compound  space group  method  RPA equilibrium volume [Å^3/atom]
Li$_3$RhO$_3$ (lithium rhodium oxide)  P$\bar{1}$  the RPA on the volume (on PBEsol's orbitals)  8.91